Calculated properties

GaAl4Sb5 (Imm2) | strained cells' stresses (r2SCAN) | P-wave modulus (AMSET input): 99 GPa
GaZn2AgS4 (I-42m, no. 121) | strained cells' stresses (r2SCAN) | P-wave modulus (AMSET input): 112 GPa
MgBeSi2P4 (I-4) | strained cells' stresses (r2SCAN) | P-wave modulus (AMSET input): 157 GPa